Crystal  Space group  Method  Remark  top zone-centre optical mode [cm-1]
AgCd2GaS4  Pmn2_1, No. 31  r2SCAN  without LO-TO splitting  348